Calculated properties

Crystal; Space group; Functional; Result
Na2O; Fm-3m; r2SCAN; "cell volume 168.1 Å³; number of atoms in the cell 12"
Ga4AlAs3N2; C2, monoclinic; LDA; "cell volume 335.6 Å³; number of formula units Z 2"
In3GaAsPSb2; Cm; LDA; "cell volume 452.8 Å³; number of atoms in the cell 16; volume per atom 28.30 Å³"
FrCdI2Cl; P4/mmm; HSE06; cell volume (5 atoms) 193.8 Å³
CeTiGe; I4/mmm; PBEsol; cell volume (Z = 4) 249.9 Å³
Ba2PbF8; Cm, monoclinic; r2SCAN; "cell volume 343.6 Å³; number of atoms in the cell 22"
K3As2Te4; C2/c; r2SCAN+rVV10; "cell volume 1405 Å³; number of formula units Z 4; volume per atom 39.03 Å³"
BiGaS3; P2_1/m, monoclinic; PBEsol; cell volume (10 atoms) 254.9 Å³
AlB2-type YB2; P6/mmm; PBEsol; "cell volume 35.47 Å³; number of atoms in the cell 3"
PaVO4; Cmmm, orthorhombic; r2SCAN; cell volume (12 atoms) 154.1 Å³
YAg6Si2; P4/mmm, tetragonal; r2SCAN; "cell volume 161.3 Å³; number of atoms in the cell 9"
Ac2SeH4; R-3m, rhombohedral; SevenNet-0 (machine-learned potential); cell volume (hexagonal axes, Z = 3) 373.4 Å³